Calculated properties

Q: What does r2SCAN+rVV10 give for a-Se69Ge26Si5 (remark: a learned potential made the glass; this method failed its lab check; its conductivities tend to be low)?
A: The κ at room temperature in the Allen-Feldman model is 0.141 W/(m K) and the thermal diffusivity a (T = 300 K) is 0.113 mm²/s.

Task: estimate the r2SCAN+rVV10 result for a-ZnO-SnO2 (43 mol% SnO2, balance ZnO) (remark: a learned potential made the glass; this method failed its lab check; its conductivities tend to be low).
Answer: κ at room temperature in the Allen-Feldman model 0.816 W/(m K) and thermal diffusivity a (T = 300 K) 0.309 mm²/s

Q: What does r2SCAN+rVV10 give for a-Te41Se36As23 (remark: a learned potential made the glass; this method failed its lab check; its conductivities tend to be low)?
A: The κ at room temperature in the Allen-Feldman model is 0.134 W/(m K) and the thermal diffusivity a (T = 300 K) is 0.108 mm²/s.

Q: What does r2SCAN+rVV10 give for amorphous In63Sn37 oxide (remark: a learned potential made the glass; this method failed its lab check; its conductivities tend to be low)?
A: The κ at room temperature in the Allen-Feldman model is 0.796 W/(m K) and the thermal diffusivity a (T = 300 K) is 0.323 mm²/s.

Q: What does r2SCAN+rVV10 give for a-Al2O3-ZrO2-MgO (molar ratio 42.9:37.1:20) (remark: a learned potential made the glass; this method failed its lab check; its conductivities tend to be low)?
A: The κ at room temperature in the Allen-Feldman model is 1.19 W/(m K) and the thermal diffusivity a (T = 300 K) is 0.481 mm²/s.

Q: What does r2SCAN+rVV10 give for amorphous C53B28Si19 at 2.455 g/cm³ (remark: a learned potential made the glass; this method failed its lab check; its conductivities tend to be low)?
A: The κ at room temperature in the Allen-Feldman model is 1.35 W/(m K) and the thermal diffusivity a (T = 300 K) is 0.642 mm²/s.

Q: What does r2SCAN+rVV10 give for amorphous In54Sn30Zn16 oxide (remark: a learned potential made the glass; this method failed its lab check; its conductivities tend to be low)?
A: The κ at room temperature in the Allen-Feldman model is 0.798 W/(m K) and the thermal diffusivity a (T = 300 K) is 0.320 mm²/s.

Q: What does r2SCAN+rVV10 give for amorphous Si94Zr6 oxide (remark: a learned potential made the glass; this method failed its lab check; its conductivities tend to be low)?
A: The κ at room temperature in the Allen-Feldman model is 0.888 W/(m K) and the thermal diffusivity a (T = 300 K) is 0.542 mm²/s.

Q: What does r2SCAN+rVV10 give for amorphous Sn80Zn20 oxide (remark: a learned potential made the glass; this method failed its lab check; its conductivities tend to be low)?
A: The κ at room temperature in the Allen-Feldman model is 0.817 W/(m K) and the thermal diffusivity a (T = 300 K) is 0.325 mm²/s.